Computed values

According to PBEsol+D3(BJ), KLiGeF6 (P312) has a unit-cell volume of 127.2 Å³ and a number of formula units Z of 1. At the PBE level, tetragonal GaZnMn₂ (P4/mmm) shows a unit-cell volume of 53.52 Å³, a number of formula units Z of 1 and a volume per atom of 13.38 Å³. According to vdW-DF-cx, monoclinic VCu₂TeS₃ (Cm) has a unit-cell volume (14 atoms) of 303.3 Å³. According to r2SCAN+rVV10, hexagonal CoRh (P6̄m2) has a unit-cell volume of 24.89 Å³ and a number of formula units Z of 1.